Simulation summary

| formula | space group | functional | result |
|---|---|---|---|
| CePtIn4 | Cmcm | r2SCAN | unit cell volume 571.4 Å³; number of formula units Z 4; volume per atom 23.81 Å³ |
| Cs2BaTa2O7 | I4/mmm | r2SCAN+rVV10 | cell volume V (Z = 2) 388.6 Å³ |
| trigonal SnNiAuAg | P3m1, trigonal | r2SCAN-L | cell volume V 72.41 Å³; number of formula units Z 1; volume per atom 18.10 Å³ |
| tetragonal ZrHf2CN2 | I4mm, tetragonal | r2SCAN | cell volume V (12 atoms) 144.0 Å³ |
| monoclinic CoPdSb4 | P21/c, monoclinic | r2SCAN+rVV10 | unit cell volume (12 atoms) 255.9 Å³; volume per atom 21.32 Å³ |
| hexagonal LiLaO2 | P63/mmc, hexagonal | PBEsol | cell volume (Z = 2) 140.0 Å³ |
| monoclinic Pd4GeSi | C2/m, monoclinic | PBEsol | unit cell volume 187.5 Å³; number of atoms in the cell 12; volume per atom 15.62 Å³ |
| tetragonal CdSiBi2 | I-42d, tetragonal | HSE06 | cell volume V 535.6 Å³; number of formula units Z 4; volume per atom 33.47 Å³ |
| trigonal Hg8Mg9Br18 | P-3m1, trigonal | r2SCAN | conventional cell volume (35 atoms) 1114 Å³ |
| cubic PdTe2 | Pa-3, cubic | rev-vdW-DF2 | unit cell volume (12 atoms) 304.9 Å³ |
| LiBaBi | P-62m | r2SCAN+rVV10 | cell volume (9 atoms) 300.6 Å³ |
| cubic Ta2ZnN4 | Fd-3m, cubic | mBEEF | conventional cell volume 663.8 Å³; number of atoms in the cell 56 |
| monoclinic SnSiSe4 | P2, monoclinic | PBE | unit cell volume 541.6 Å³; number of atoms in the cell 18 |
| InSbSe | Pm | rev-vdW-DF2 | cell volume V 200.6 Å³; number of formula units Z 2 |
| cubic Cu2LiSi | Fm-3m, cubic | PET-OMAD-S (machine-learned potential) | conventional cell volume 183.3 Å³; number of formula units Z 4 |
| orthorhombic SnMg2GeN4 | Pmn21, orthorhombic | HSE06 | cell volume V 202.7 Å³; number of atoms in the cell 16 |